| Formula | Space group | Case | Theory | Average nearest-neighbour interatomic distance [Å] | Minimum distance from Nb to its nearest neighbors [Å] | Largest Nb–ligand distance in the first coordination shell [Å] |
|---|---|---|---|---|---|---|
| monoclinic HfNb₂MoC₄ | C2/m | +1.5% uniaxial deformation along [001], cell otherwise fixed | r2SCAN | 2.219 | 2.201 | 2.320 |